First-principles data

| compound | symmetry | case | experimental value | theory | remark | result |
|---|---|---|---|---|---|---|
| tetragonal AlIn2Te4 | I-42m, tetragonal | - | - | DFT-r2SCAN | doubtful: it relaxed to a cell whose proportions differ from the given one's by over 8% | density of states within about 0.4 eV of the Fermi energy 0.315 states/eV per atom |
| hexagonal Al6B5O15F3 | P63/m, hexagonal | - | refractive index 1.64 (jeremejevite, at 589 nm, birefringent, single value), size of the birefringence 0.008 (jeremejevite, at 589 nm) | r2SCAN shifted to the HSE06 gap | - | n(0) 1.61; electronic dielectric constant 2.60; index of refraction at 589 nm 1.62; static electronic birefringence 0.006; Δn(589 nm) 0.007; Abbe number 96 |
| monoclinic NpBi2Rb3S6 | C2/m, monoclinic | - | - | r2SCAN+rVV10 | - | n-type DOS effective mass 1.2 mₑ; conduction band effective density of states Nc at room temperature 3.5e+19 cm^-3; separation between the lowest conduction band and the next one of the same spin 0.43 eV; hole effective mass 43 mₑ; hole DOS effective mass 12 mₑ; VB effective density of states at room temperature 1e+21 cm^-3 |
| Zr2InAl | Cmmm | - | - | PET-OMAD-S (machine-learned potential) | - | lowest zone-center optical phonon frequency (negative if imaginary) 76.54 cm-1 |
| hexagonal ScLuO3 | P63cm, hexagonal | at 300 K | - | DFT-r2SCAN | - | frequency ω at which the normalized cumulative κL reaches 50% 54 cm-1; frequency ω at which the normalized cumulative κL reaches 90% 195 cm-1 |
| cubic YLa3O | Pm-3m, cubic | - | - | MACE-MPA-0 (machine-learned potential) | - | lowest zone-center optical phonon frequency (negative if imaginary) 56.82 cm-1 |
| monoclinic MnAgO4 | P21/c, monoclinic | - | - | DFT-r2SCAN | - | average Ag Bader charge 0.99 e; average Mn Bader charge 2.06 e; average O Bader charge -0.76 e |
| Zr2N2Te | P63/mmc | (10-10) surface | - | r2SCAN+rVV10 | - | E_surf 1.05 J m-2 |